DFT results

| Compound | Symmetry | Functional | Calculated band gap [eV] |
|---|---|---|---|
| monoclinic LaSeO₃Cl | P2₁/m, No. 11 | DD-r²SCANH | 8.15 |